DFT results

CoPO4 [Pnma], at 600 K
functional: r2SCAN+U
κ_L: 3.5 W/mK
k_L (no isotope scattering): 3.5 W/mK
lattice thermal conductivity at a crystallite size of 100 nm: 2.8 W/mK
phonon thermal diffusivity: 1.1 mm²/s
ρc_v: 3.23 MJ/(m³ K)
heat-capacity-weighted anharmonic phonon linewidth as a percentage of frequency: 4.3

CaLaAlO4 [I4mm], T/K = 600
functional: r²SCAN
κ_L: 3.7 W/mK
k_L (no isotope scattering): 3.7 W/mK
lattice thermal conductivity at a crystallite size of 100 nm: 3.2 W/mK
phonon thermal diffusivity: 1.2 mm²/s
ρc_v: 3.19 MJ/(m³ K)
heat-capacity-weighted anharmonic phonon linewidth as a percentage of frequency: 7.3